Q: What does DFT (PBEsol) give for AuIrS2 (space group R-3m) (remark: without LO-TO splitting)?
A: The top optical phonon is 462 cm-1.

Task: estimate the DFT (PBEsol) result for Na2AgF3 (space group Immm) (remark: without LO-TO splitting).
Answer: top optical phonon 285 cm-1

Task: estimate the r2SCAN meta-GGA result for Hf2SiO (space group P63/mmc) (+1% biaxial strain in the (0001) plane) (remark: without LO-TO splitting).
Answer: top optical phonon 449 cm-1

Q: What does r2SCAN meta-GGA give for ordered In0.25Ga0.75P0.25As0.75 (space group Amm2) (remark: without LO-TO splitting)?
A: The top optical phonon is 314 cm-1.